PET-MAD-S 1.6 (machine-learned potential) predicts that AlNS2Zn2 (#36) has a volume of the unit cell of 385.2 Å³, a number of atoms in the cell of 24 and a volume per atom of 16.05 Å³.
PET-OMat-S+D3(BJ) (machine-learned potential) predicts that tin iodide (SnI3) (#148) has a volume of the unit cell (hexagonal axes, 24 atoms) of 1127 Å³.
DFT (PBEsol) predicts that ordered Sn1.5Si0.5Pb3 (#160) has a volume of the unit cell (hexagonal axes, 30 atoms) of 1106 Å³.
DFT (PBE) predicts that L10 CuPd has a volume of the unit cell (2 atoms) of 27.35 Å³.
CHGNet 0.3.0 (machine-learned potential) predicts that rock-salt SrO (Fm-3m) has a volume of the unit cell of 141.0 Å³ and a number of formula units Z of 4.
r2SCAN+D4 predicts that INZr (#15) has a volume of the unit cell of 605.0 Å³, a number of atoms in the cell of 24 and a volume per atom of 25.21 Å³.
r2SCAN+U predicts that La7Ni8O32Sc (#1) has a volume of the unit cell of 604.8 Å³ and a number of atoms in the cell of 48.
HISS gives tungsten vanadium tantalum carbide (WV2TaC4) (#160) a volume of the unit cell (hexagonal axes) of 229.7 Å³ and a number of atoms in the cell of 24.
DFT (PBEsol) predicts that Ag3BiSe4 (C2/m) has a volume of the unit cell of 355.2 Å³ and a number of formula units Z of 2.
r2SCAN meta-GGA predicts that AlCu2Hf2InPt2 (#115) has a volume of the unit cell of 130.3 Å³ and a number of formula units Z of 1.
MEAM (force field) predicts that intermetallic Ni2Mn (#164) (remark: not the ground state; doubtful) has a volume of the unit cell of 34.67 Å³ and a number of atoms in the cell of 3.
DFT (PBEsol) predicts that hexagonal InGaO3 (P63/mmc) has a volume of the unit cell of 115.8 Å³ and a number of atoms in the cell of 10.